First-principles data

tetragonal ScZr2TiBi2 (I4mm) / r²SCAN / nearest neighbours (Sc–Bi): 2.91 Å / nearest neighbours (Ti–Bi): 3.02 Å / nearest neighbours (Zr–Zr): 3.02 Å
orthorhombic Ba4Ga3Sn (Pmm2) / r²SCAN / nearest neighbours (Ga–Ga): 2.63 Å / nearest neighbours (Ga–Sn): 2.83 Å / nearest neighbours (Ba–Ga): 3.50 Å / nearest neighbours (Ba–Sn): 3.58 Å
SrAg2PbCl6 (R-3) / r2SCAN+rVV10 / nearest neighbours (Ag–Cl): 2.69 Å / nearest neighbours (Pb–Cl): 2.88 Å / nearest neighbours (Sr–Cl): 2.88 Å
triclinic MgV3O6 (P1) / r2SCAN+U / nearest neighbours (V–O): 1.83 Å / nearest neighbours (Mg–O): 1.95 Å